crystal  functional  remark  vibrational thermal conductivity at room temperature [W m-1 K-1]
amorphous Co82C7B6P5  r2SCAN  a learned potential made the glass; this method failed its lab check  0.92
Fe7CoB2 metallic glass  r2SCAN  a learned potential made the glass; this method failed its lab check  0.97
amorphous Co56Si16Zr15B13  r2SCAN  a learned potential made the glass; this method failed its lab check  0.71